{"formula": "orthorhombic SnHgAg₂Se₄", "sg": "Pmn2₁, no. 31", "case": "In substitutional on Ag, site fraction 1/8", "xc": "HSE06", "theoretical largest energy gap near the Fermi level [eV]": 0.457, "theoretical energy of the lowest unoccupied state relative to the highest occupied state [eV]": 0.457}
{"formula": "tetragonal TcKP", "sg": "P4/nmm, no. 129", "xc": "r2SCAN+rVV10", "average interband ε₂ between 800 and 2500 nm": 15}
{"formula": "tetragonal AlGaRh₂", "sg": "P4/mmm, no. 123", "xc": "r²SCAN", "EFG tensor eigenvalue Vzz for Al [×10²¹ V/m²]": -0.33, "(Vxx − Vyy)/Vzz at the Al site": 0.00, "magnitude of the Al quadrupole coupling constant [MHz]": 1.18, "highest ν_NQR(Al) [MHz]": 0.354}
{"formula": "orthorhombic In₆LaCa₅", "sg": "Cmmm, no. 65", "xc": "r²SCAN", "remark": "metallic, and in good metals electrons carry most of the heat", "K/G": 1.81, "longitudinal wave speed cL [km/s]": 3.77, "speed of sound (transverse waves) [km/s]": 2.12, "average elastic wave velocity vm [km/s]": 2.36, "Debye temperature θD [K]": 230, "minimum phonon thermal conductivity [W m-1 K-1]": 0.47}
{"formula": "orthorhombic SnBrCl", "sg": "Pnma, no. 62", "xc": "r2SCAN and r2SCAN+rVV10", "optical dielectric constant": 5.16, "ionic contribution to the dielectric constant": 34.9, "n": 2.27, "birefringence δ": 0.244, "normal-incidence reflectivity from ε∞": 0.151, "electronic part of the polarisability (αel) [Å³ per formula unit]": 11.8}
{"formula": "tetragonal In₃AuSr₄", "sg": "P4/mmm, no. 123", "xc": "r²SCAN", "unscreened Drude plasma energy [eV]": 4.76, "lowest unscreened intraband plasma energy over electric-field directions [eV]": 4.02, "lowest plasmon excitation energy [eV]": 10.18, "Q_LSP (−ε′/ε″) at 633 nm": 0.79, "percentage of solar radiation absorbed by an opaque slab [%]": 33, "T_vis of a 10 nm film [%]": 44}
{"formula": "orthorhombic SnBaS₂", "sg": "Pmn2₁, no. 31", "xc": "HSE06", "theoretical bandgap energy [eV]": 1.4, "measured": "SnBaS2 (monoclinic, P21/c): band gap 2.4 eV"}
{"formula": "tetragonal MgP₂", "sg": "P4₃2₁2, no. 96", "case": "C substitutional on P, Wyckoff 8b, (x, y, z) = (0.02, 0.02, 0.63)", "xc": "r2SCAN with HSE06 band edges", "ZPL energy for electron capture by the 0 charge state [eV]": 1.15, "reorganization energy for electron capture by the q = 0 defect [eV]": 0.32, "mean phonon energy Eph for capture of an electron by the 0 charge state [meV]": 47, "lower limit of the Huang-Rhys parameter for electron capture at q = 0": 6.7, "classical NMP barrier (e⁻ capture, initial charge state 0) [eV]": 0.54, "PL peak position for radiative electron capture by the 0 charge state [eV]": 0.83}
{"formula": "rhombohedral GaCdAsS", "sg": "R3m, no. 160", "case": "Li substitutional on Cd, defect formation energy minimized over growth conditions", "xc": "r2SCAN with HSE06 band edges", "remark": "further charges may be stable", "formation energy (EF = Eg/2) [eV]": 0.48}
{"formula": "orthorhombic Nb₂HfP (010)", "sg": "Cmcm, no. 63", "case": "4.9 Å thick film", "xc": "r2SCAN+SOC", "E_vac − EF [eV]": 3.7}
{"formula": "Sr3Li2Mg2P4", "sg": "P-3m1", "xc": "r²SCAN", "reciprocal of the direction-averaged inverse hole effective mass [m_0]": 0.436}
{"formula": "rhombohedral Pt₆NiBa₂Si", "sg": "R3̄m, no. 166", "xc": "r²SCAN", "magnitude of the Ni quadrupole coupling constant [MHz]": 5.55, "highest ν_NQR(Ni) [MHz]": 2.78, "EFG tensor eigenvalue Vzz for Si [×10²¹ V/m²]": -4.72, "(Vxx − Vyy)/Vzz at the Si site": 0.00}
{"formula": "C6H10NNaO9S", "sg": "P-1", "xc": "r2SCAN+rVV10", "electron DOS mass mde [m_0]": 15, "effective density of states for electrons at T = 300 K [cm^-3]": 1.5e+21, "E_CB2 − E_CB1 [eV]": 0.01, "effective mass (holes) [m_0]": 15, "hole density-of-states effective mass [m_0]": 10, "valence band effective density of states Nv at 300 K [cm^-3]": 7.9e+20}
{"formula": "orthorhombic Al₂GaNP₂", "sg": "Imm2, no. 44", "case": "at a pressure of 6 GPa", "xc": "r2SCAN0", "theoretical bandgap energy [eV]": 2.2}
{"formula": "amorphous Hf78Nb15Al7 oxide", "xc": "r2SCAN+rVV10", "remark": "a learned potential made the glass", "volumetric mass density [g/cc]": 8.401, "modulus of elasticity in tension [GPa]": 144.178, "average cation coordination": 6.364, "bond length (mean) [Å]": 2.079, "formation energy [eV atom⁻¹]": -3.545}
{"formula": "Ca2MgMoO6", "sg": "P21/c", "case": "electrons", "xc": "r2SCAN with spin–orbit coupling", "absolute Seebeck coefficient S(T = 900 K) at doping level N = 1e+18 cm⁻³ [μV K⁻¹]": -808, "absolute Seebeck coefficient S(T = 900 K) at doping level N = 1e+19 cm⁻³ [μV K⁻¹]": -610, "absolute Seebeck coefficient S(T = 900 K) at doping level N = 1e+20 cm⁻³ [μV K⁻¹]": -412, "absolute Seebeck coefficient S(T = 900 K) at doping level N = 1e+21 cm⁻³ [μV K⁻¹]": -219}